DFT results

Formula	Space group	Case	Method	Remark	Result
Rb2Hg3S4	Ibam	Hg vacancy, site 8g at 0 0.34 0.25	r2SCAN+rVV10 with HSE06 band edges	further charges may be stable	(+3/+2) thermodynamic transition level above the valence band edge 0.22 eV; (+3/+2) thermodynamic transition level below the conduction band edge 2.51 eV; (+2/0) thermodynamic transition level above the valence band edge 0.91 eV; (+2/0) thermodynamic transition level below the conduction band edge 1.82 eV; (0/-2) thermodynamic transition level above the valence band edge 1.45 eV; (0/-2) thermodynamic transition level below the conduction band edge 1.28 eV
cadmium telluride	-	substitutional Co on the Cd site	r2SCAN+rVV10 with HSE06 band edges	-	(0/-1) thermodynamic transition level above the valence band edge 1.43 eV; (0/-1) thermodynamic transition level below the conduction band edge 0.14 eV
GeS2	I-42d	N on S's site	HSE06	-	(0/-1) thermodynamic transition level above the valence band edge 1.25 eV; (0/-1) thermodynamic transition level below the conduction band edge 2.45 eV
Ca<sub>3</sub>Al<sub>2</sub>P<sub>4</sub>	C2/c, no. 15	substitutional Ni on the Al site	r2SCAN with HSE06 band edges	-	(-2/-3) thermodynamic transition level above the valence band edge 1.85 eV; (-2/-3) thermodynamic transition level below the conduction band edge 0.08 eV
BeCN<sub>2</sub>	I-42d, no. 122	Cu interstitial defect	HSE06	-	(+2/+1) thermodynamic transition level above the valence band edge 1.41 eV; (+2/+1) thermodynamic transition level below the conduction band edge 4.40 eV
Sr<sub>3</sub>InRhO<sub>6</sub>	R-3c, no. 167	H interstitial defect	r2SCAN with HSE06 band edges	-	(+1/-1) thermodynamic transition level above the valence band edge 2.25 eV; (+1/-1) thermodynamic transition level below the conduction band edge 1.06 eV
orthorhombic CaTiO3	Pnma	interstitial Ti	HSE06	By its imaginary polar vibration the perfect crystal would distort at 0 K, and these numbers are for the undistorted form	(+4/+3) thermodynamic transition level above the valence band edge 3.59 eV; (+4/+3) thermodynamic transition level below the conduction band edge 0.34 eV
BiScTe<sub>3</sub>	R3m, no. 160	substitutional Pb on the Bi site	HSE06	-	(0/-1) thermodynamic transition level above the valence band edge 0.00 eV; (0/-1) thermodynamic transition level below the conduction band edge 1.29 eV